Crystal, Method, Minimum atom–atom distance between film and substrate [angstrom], Interface dipole barrier [eV]
orthorhombic YGe3(010)/cubic CaS(100) interface, r²SCAN+rVV10, 2.73, 0.196